DFT results

When Ba2GdRuO6 in Fm-3m is calculated with r2SCAN, the energy above hull (E_hull) is 0.0 meV atom⁻¹, the E_coh per atom is 5.85 eV atom⁻¹ and the mass per unit volume is 7.02 g/cc.

We ran r2SCAN+rVV10 on C6H6N4O in P21/c and found that its energy above hull (E_hull) is 262 meV atom⁻¹, its E_coh per atom is 4.92 eV atom⁻¹ and its mass per unit volume is 1.47 g/cc.

We ran r2SCAN on PuZnPO in R-3m and found that its energy above hull (E_hull) is 0.0 meV atom⁻¹, its E_coh per atom is 4.62 eV atom⁻¹, its mass per unit volume is 8.55 g/cc and its DFT+SOC formation energy is -1.862 eV atom⁻¹.

We ran r2SCAN on rhombohedral F6RaRe in R-3m, no. 166 and found that its energy above hull (E_hull) is 0.0 meV atom⁻¹, its E_coh per atom is 4.88 eV atom⁻¹, its mass per unit volume is 6.94 g/cc and its DFT+SOC formation energy is -3.088 eV atom⁻¹.

When triclinic B6Cu9O22Ti2 in P-1, no. 2 is calculated with r2SCAN, the energy above hull (E_hull) is 44 meV atom⁻¹, the E_coh per atom is 5.53 eV atom⁻¹ and the mass per unit volume is 4.19 g/cc.

We ran r2SCAN on monoclinic F6InKRb2 and found that its energy above hull (E_hull) is 0.0 meV atom⁻¹, its E_coh per atom is 4.00 eV atom⁻¹ and its mass per unit volume is 3.88 g/cc.

We ran r2SCAN+rVV10 on orthorhombic BiCs5O in Immm, no. 71 and found that its energy above hull (E_hull) is 6 meV atom⁻¹, its E_coh per atom is 2.14 eV atom⁻¹, its mass per unit volume is 4.93 g/cc and its DFT+SOC formation energy is -0.810 eV atom⁻¹.

When trigonal O6ScTeY in P-31c, no. 163 is calculated with r2SCAN, the energy above hull (E_hull) is 33 meV atom⁻¹, the E_coh per atom is 5.76 eV atom⁻¹, the mass per unit volume is 5.11 g/cc and the DFT+SOC formation energy is -2.702 eV atom⁻¹.

We ran r2SCAN+U on monoclinic DyMoO6Sr2 in P2_1/c, no. 14 (remark: 4f levels left out) and found that its energy above hull (E_hull) is 0.0 meV atom⁻¹, its mass per unit volume is 6.32 g/cc and its total magnetization excluding 4f moments is 1 μB per formula unit.

We ran r2SCAN+U on monoclinic MgO40Ti23 in Cm, no. 8 and found that its energy above hull (E_hull) is 0.0 meV atom⁻¹ and its mass per unit volume is 3.87 g/cc.

When monoclinic S6Tl3U2V in C2/m, no. 12 is calculated with r2SCAN, the energy above hull (E_hull) is 45 meV atom⁻¹, the E_coh per atom is 4.54 eV atom⁻¹, the mass per unit volume is 7.24 g/cc and the DFT+SOC formation energy is -1.197 eV atom⁻¹.

We ran r2SCAN on triclinic AgCaO8W2 in P-1, no. 2 and found that its energy above hull (E_hull) is 32 meV atom⁻¹, its E_coh per atom is 5.84 eV atom⁻¹, its mass per unit volume is 6.85 g/cc and its DFT+SOC formation energy is -2.198 eV atom⁻¹.

When orthorhombic BeCsO4P in Pnma, no. 62 is calculated with r2SCAN, the energy above hull (E_hull) is 0.0 meV atom⁻¹, the E_coh per atom is 5.44 eV atom⁻¹ and the mass per unit volume is 3.96 g/cc.

When orthorhombic Gd2InO7Sb in Imma, no. 74 is calculated with r2SCAN, the energy above hull (E_hull) is 0.0 meV atom⁻¹, the E_coh per atom is 5.71 eV atom⁻¹, the mass per unit volume is 7.60 g/cc and the DFT+SOC formation energy is -2.713 eV atom⁻¹.

When monoclinic Br6PbRbV in C2, no. 5 is calculated with r2SCAN+U+rVV10, the energy above hull (E_hull) is 65 meV atom⁻¹, the mass per unit volume is 4.21 g/cc and the DFT+SOC formation energy is -1.189 eV atom⁻¹.

We ran r2SCAN+U on orthorhombic Ba3F9Fe in Pnma, no. 62 and found that its energy above hull (E_hull) is 3 meV atom⁻¹ and its mass per unit volume is 4.93 g/cc.